Task: estimate the PBE+U result for Cu2FCl (space group P4/mmm).
Answer: unit cell volume (4 atoms) 57.35 Å³ and volume per atom 14.34 Å³

Q: What does r2SCAN give for GdTe3 (space group Cmcm)?
A: The volume of the conventional unit cell (Z = 4) is 500.5 Å³ and the volume per atom is 31.28 Å³.

Q: What does AM05 give for Al10As2Sb5P3 (space group Pm)?
A: The unit-cell volume is 503.7 Å³ and the number of atoms in the cell is 20.

Task: estimate the r2SCAN result for Sr2Cu3GaSn4 (space group P-4m2).
Answer: volume of the unit cell 227.2 Å³, number of formula units Z 1 and volume per atom 22.72 Å³

Task: estimate the GFN1-xTB (tight binding) result for AlP (space group P-6m2).
Answer: unit cell volume 36.44 Å³, number of atoms in the cell 2 and volume per atom 18.22 Å³

Task: estimate the r2SCAN result for Cu8In3Sn (space group R3m).
Answer: cell volume (hexagonal axes) 531.7 Å³, number of atoms in the cell 36 and volume per atom 14.77 Å³

Q: What does r2SCAN give for YThO3I (space group P4/nmm)?
A: The volume of the conventional unit cell is 236.0 Å³, the number of atoms in the cell is 12 and the volume per atom is 19.67 Å³.

Task: estimate the PBE result for K3RbSeTe4 (space group Imm2).
Answer: volume of the conventional unit cell 1563 Å³, number of formula units Z 4 and volume per atom 43.41 Å³

Task: estimate the rev-vdW-DF2 result for Al3GaTeSeS2 (space group Cm).
Answer: cell volume (16 atoms) 397.0 Å³

Q: What does r2SCAN give for NaMgZr2F11 (space group Cm)?
A: The conventional cell volume (30 atoms) is 418.8 Å³ and the volume per atom is 13.96 Å³.

Task: estimate the WC result for RuPtO4 (space group Cmmm).
Answer: unit cell volume (Z = 2) 127.5 Å³

Q: What does r2SCAN give for FeTi2Si2 (space group P4/mbm) (remark: doubtful)?
A: The unit cell volume is 140.2 Å³, the number of atoms in the cell is 10 and the volume per atom is 14.02 Å³.

Q: What does PBEsol give for InScO3 (space group R3c)?
A: The unit-cell volume (hexagonal axes, 30 atoms) is 366.0 Å³ and the volume per atom is 12.20 Å³.

Q: What does PET-OMat-S (machine-learned potential) give for Y2CuAg (space group Amm2)?
A: The unit-cell volume is 186.3 Å³, the number of atoms in the cell is 8 and the volume per atom is 23.28 Å³.

Q: What does PET-OMAD-S+D3(BJ) (machine-learned potential) give for alpha-V2O5 (space group Pmmn)?
A: The unit-cell volume is 170.0 Å³ and the number of formula units Z is 2.

Q: What does r2SCAN give for BaAgInSn2 (space group I4mm)?
A: The unit-cell volume is 287.3 Å³ and the number of formula units Z is 2.

Q: What does MACE-MPA-0 (machine-learned potential) give for Pb2SbVO6 (space group Pmm2)?
A: The volume of the conventional unit cell (10 atoms) is 156.0 Å³.

Task: estimate the r2SCAN result for Pd10Au2InBi3 (space group Pmmm).
Answer: cell volume (Z = 1) 279.4 Å³

Task: estimate the rVV10 result for Pb2CdI6 (space group P-31m).
Answer: unit cell volume 369.4 Å³ and number of formula units Z 1

Q: What does r2SCAN give for CaPt2In (space group Cmc2_1)?
A: The volume of the conventional unit cell is 325.1 Å³ and the number of formula units Z is 4.

Q: What does r²SCAN+rVV10 give for La3SnTe2 (space group C2/c)?
A: The unit cell volume (Z = 4) is 827.8 Å³.

Task: estimate the MACE-MPA-0 (machine-learned potential) result for Ta3V2Pd (space group Cmmm).
Answer: unit-cell volume 192.5 Å³, number of formula units Z 2 and volume per atom 16.04 Å³

Q: What does HISS give for Zr2Fe2Al (space group C2/m)?
A: The cell volume V (10 atoms) is 158.9 Å³.

Task: estimate the r²SCAN+D4 result for HgF2 (space group P6_3mc).
Answer: unit cell volume (Z = 2) 84.72 Å³ and volume per atom 14.12 Å³

Q: What does optB88-vdW give for cotunnite-type SrH2 (space group Pnma)?
A: The volume of the unit cell is 175.9 Å³, the number of atoms in the cell is 12 and the volume per atom is 14.66 Å³.

Q: What does r2SCAN give for SrAg2Zn2 (space group I4/mmm)?
A: The unit-cell volume is 216.2 Å³ and the number of atoms in the cell is 10.

Task: estimate the r2SCAN result for ScZn3AlO6 (space group R3m).
Answer: unit cell volume (hexagonal axes) 370.5 Å³, number of atoms in the cell 33 and volume per atom 11.23 Å³

Q: What does r²SCAN+rVV10 give for Ni3O4(OH)2 (space group P-1)?
A: The cell volume (11 atoms) is 95.48 Å³ and the volume per atom is 8.680 Å³.

Task: estimate the r2SCAN result for CeHfO4 (space group P-4m2).
Answer: cell volume V 72.90 Å³ and number of formula units Z 1

Q: What does PBEsol give for GaB2As3 (space group P6_3mc)?
A: The cell volume V is 196.3 Å³ and the number of atoms in the cell is 12.

Q: What does SevenNet-0 (machine-learned potential) give for Pt3Al7 (space group Im-3m)?
A: The unit cell volume is 684.3 Å³ and the number of atoms in the cell is 40.

Q: What does HSE06 give for CdZn2STe2 (space group I-4m2)?
A: The unit cell volume (12 atoms) is 331.4 Å³.